MnPt<sub>2</sub>Cu<sub>3</sub> in Fddd, #70
functional: r2SCAN
shortest Cu–Cu bond length: 2.55 Å
nearest-neighbour Pt–Cu distance: 2.62 Å
nearest-neighbour Mn–Pt distance: 2.63 Å

Cs<sub>2</sub>LiTaSe<sub>4</sub> in Fddd, #70
functional: r2SCAN+rVV10
nearest-neighbour Ta–Se distance: 2.40 Å
nearest-neighbour Li–Se distance: 2.56 Å
nearest-neighbour Cs–Se distance: 3.70 Å